According to r2SCAN+rVV10, GaAlSb2 (P-4m2) has a mean Bader basin volume (Ga) of 20.6 Å³, a mean Bader basin volume (Al) of 10.1 Å³ and a mean Bader basin volume (Sb) of 42.3 Å³.